Q: What does HSE06 + SOC give for electrons as charge carriers in glycine sodium nitrate (Cc, no. 9)?
A: The S at carrier concentration 1e+18 cm⁻³ and T = 900 K is -769 μV/K, the S at carrier concentration 1e+19 cm⁻³ and T = 900 K is -570 μV/K, the S at carrier concentration 1e+20 cm⁻³ and T = 900 K is -372 μV/K and the S at carrier concentration 1e+21 cm⁻³ and T = 900 K is -170 μV/K.

Q: What does r²SCAN give for Cu₂La₂Sc (P4/mbm, no. 127)?
A: The Vzz(La) is -4.34 ×10²¹ V/m², the La quadrupolar asymmetry parameter ηQ is 0.12, the La quadrupolar coupling magnitude is 21.6 MHz, the frequency of the uppermost La NQR line is 4.62 MHz, the Vzz(Sc) is -0.19 ×10²¹ V/m² and the Sc quadrupolar asymmetry parameter ηQ is 0.00.

Task: estimate the r²SCAN result for interstitial fluorine diffusion in fcc platinum (Fm-3m, no. 225).
Answer: migration barrier for 3D diffusion 0.71 eV

Task: estimate the r²SCAN result for CaGa₆Mg (Pmm2, no. 25).
Answer: spectral extent of optical hyperbolicity 0.00 eV and ⟨ε2^inter⟩ (800–2500 nm) 54

Task: estimate the r2SCAN with HSE06 band edges result for a Ni₂Si contact to InP(001) (remark: this method failed a lab check: a barrier's change between two contacts on one III–V crystal; this method failed a lab check: a barrier's change between two nitrides or other such compounds on Si or Ge).
Answer: n-type Schottky barrier height 0.441 eV and p-type Schottky barrier height 0.895 eV

Task: estimate the r²SCAN result for RhTi₂Zn (P4/mmm, no. 123).
Answer: 3d-projected local density of states at the Fermi level per eV per titanium atom 1.04, 4d-projected local density of states at the Fermi level per eV per rhodium atom 0.74 and 3d-projected local density of states at the Fermi level per eV per zinc atom 0.016

Task: estimate the OFR2 result for Au substituting for Ir (14-fold site) in Zr3Ir4 (R-3) (1 in 16).
Answer: average DOS within approximately ±0.4 eV of the Fermi level 0.575 states/eV per atom

Task: estimate the HSE06 result for silver(I) dicyanamide (Pnma, no. 62) (pressure: 6 GPa).
Answer: calculated band gap Eg 4.61 eV

Task: estimate the r²SCAN result for Au₄Sn₆Sr (I-42m, no. 121).
Answer: E_f -0.24 eV atom⁻¹

Q: What does HSE06 give for strontium oxide chloride(11-20) (P6₃mc, no. 186) (terminated by Cl (out of SrCl₂), with SrCl (out of SrCl₂) and Sr₂OCl₂ beneath, from the bulk band edges)?
A: The surface ionization energy is 7.41 eV.

Task: estimate the HSE06 result for Ba₂GaInO₅ (Imma, no. 74).
Answer: high-frequency dielectric constant 3.75, refractive index n 1.94, birefringence magnitude 0.020, reflectance R (hν < Eg) 0.102 and clamped-ion polarisability 16.2 Å³ per formula unit

Q: What does r²SCAN give for Pd₂ScSi₂ (I4/mmm, no. 139)?
A: The resistivity–mean free path product along the worst axis is 14.3 ×10⁻¹⁶ Ω m².

Q: What does r²SCAN give for AcN₄PaSr₂ (P2/m, no. 10)?
A: The splitting of the top two valence bands is 0.30 eV.

Task: estimate the PBEsol result for LuInSe2 (Amm2).
Answer: wavenumber of the lowest-lying optical phonon at the Brillouin zone centre (negative if imaginary) 40.44 cm-1

Task: estimate the r²SCAN result for FeMoTaV (F-43m, no. 216).
Answer: average Bader charge of Ta 0.57 e, average Bader charge of V 0.82 e, average Bader charge of Mo -0.77 e and average Bader charge of Fe -0.62 e

Q: What does r2SCAN+rVV10 give for La₄P₅Sr (Immm, no. 71)?
A: The C44 is 24.5 GPa, the C55 is 55.1 GPa and the C66 is 24.3 GPa.

Task: estimate the r²SCAN result for CPtTi₃ (R-3c, no. 167).
Answer: ε2 at 0.5 eV excluding the intraband (Drude) term 43, ε2 at 0.75 eV excluding the intraband (Drude) term 39, ε2 at 1 eV excluding the intraband (Drude) term 37, ε2 at 1.25 eV excluding the intraband (Drude) term 29, ε2 at 1.5 eV excluding the intraband (Drude) term 20 and ε2 at 2 eV excluding the intraband (Drude) term 14

Q: What does r2SCAN+rVV10 give for bilayer HfNBr (group 59)?
A: The W_sep is 0.228 J m⁻², the shear stiffness is 16.3 GPa/nm and the vertical separation Δz from the lower layer's top atom to the upper layer's bottom atom is 2.79 angstrom.

Q: What does PBEsol give for YIn2Al (P4/mmm)?
A: The wavenumber of the lowest-lying optical phonon at the Brillouin zone centre (negative if imaginary) is 96.77 cm-1, the phonon-limited basal-plane resistivity at 300 K is 11.69 uOhm cm, the phonon contribution to the c-axis resistivity at 300 K is 13.62 uOhm cm, the total EPC strength λ is 0.412 and the electron mean free path at 300 K is 10.22 nm.

Task: estimate the PBEsol result for Ga₇Y₃ (Cmmm, no. 65).
Answer: E_f -0.58 eV atom⁻¹

Q: What does r²SCAN give for AuGa₂Mg₅ (Pbam, no. 55)?
A: The density of states at the Fermi energy including spin-orbit interaction is 0.31 per eV per atom.

Q: What does r²SCAN give for Cr₂NiS₄ (C2/m, no. 12)?
A: The energy separation to the next valence band of the same spin is 0.10 eV.

Q: What does PET-OMat-S (machine-learned potential) give for Ag₂GeMgSe₄ (I-4, no. 82)?
A: The wavenumber of the lowest-lying optical phonon at the Brillouin zone centre (negative if imaginary) is 25.22 cm-1.

Task: estimate the r²SCAN result for CdHgSeTe(11-20) (R3m, no. 160) (film thickness 4.5 Å).
Answer: average nearest-neighbor distance 2.637 angstrom, distance between the top and bottom atomic planes of the slab 2.962 angstrom and minimum atomic pair distance r_min 2.587 angstrom

Task: estimate the r2SCAN+U result for FeNi₂O₁₂P₃Sr (Imma, no. 74) (600 K).
Answer: lattice contribution to the thermal conductivity 2.7 W m⁻¹ K⁻¹, lattice thermal conductivity without isotope scattering 2.7 W m⁻¹ K⁻¹, lattice thermal conductivity of a polycrystal with 100 nm grains 2.2 W m⁻¹ K⁻¹, lattice thermal diffusivity 0.88 mm²/s, CV/V 3.08 MJ/(m³ K) and heat-capacity-weighted anharmonic phonon linewidth as a percentage of frequency 3.0

Q: What does r²SCAN give for Ta₃TiW₄ (Immm, no. 71)?
A: The bulk modulus is 238 GPa.

Task: estimate the r2SCAN+U shifted to the HSE06 gap result for CaGaMnO₅Sr (C2, no. 5).
Answer: refractive index n at 589 nm for polarisation normal to (100) 1.91, refractive index along the b axis at 589 nm 2.02 and refractive index n in the crystallographic c direction at λ = 589 nm 2.04

Task: estimate the r²SCAN result for NbSb₂V₅ (P-4m2, no. 115).
Answer: avg. Bader vol. (Nb) 16.1 Å³, avg. Bader vol. (V) 12.4 Å³ and avg. Bader vol. (Sb) 22.7 Å³

Q: What does r2SCAN and r2SCAN+rVV10 give for arsenic dioxide (Pnma, no. 62)?
A: The high-frequency dielectric constant is 3.51, the ε0 − ε∞ is 6.06, the refractive index n is 1.87, the birefringence magnitude is 0.111, the reflectance R (hν < Eg) is 0.092 and the clamped-ion polarisability is 4.37 Å³ per formula unit.

Q: What does r2SCAN+U give for BaCuO₇V₂ (Pnma, no. 62)?
A: The Cu local moment is 0.73 μ_B.

Q: What does r²SCAN give for As₂BaPd₄Sb (P4/mmm, no. 123)?
A: The Sb quadrupolar coupling magnitude is 66.8 MHz, the frequency of the uppermost Sb NQR line is 20.0 MHz, the Vzz(As) is 16.7 ×10²¹ V/m², the As quadrupolar asymmetry parameter ηQ is 0.00, the As quadrupolar coupling magnitude is 125 MHz and the frequency of the uppermost As NQR line is 62.7 MHz.

Q: What does r2SCAN + SOC give for CdO₂Zn (Pmn2₁, no. 31) (remark: The undoped crystal's own electrons and holes change the coefficient by 10 μV/K or more up to 10¹⁹ per cm³ at 600 K and up to 10²⁰ at 900 K, and the second set's often at heavier doping and lower temperature too. Those values, of which some even have their sign reversed, hang on the gap, and on giving electrons and holes the same relaxation time. r2SCAN usually makes a gap too narrow. HSE06 gives these bands a gap of 1.47 eV)?
A: The undoped c-axis Seebeck coefficient at 300 K is -523 μV/K, the undoped c-axis Seebeck coefficient at 600 K is -246 μV/K and the undoped c-axis Seebeck coefficient at 900 K is -164 μV/K.